First-principles data

Ti₃Zr₃Au₂ [No. 155]
functional: PBEsol+DMFT
remark: doubtful: differences from other cells or methods may come from unequal k-meshes, smearings or other settings
Sommerfeld coefficient: 19.304 mJ/(mol K²)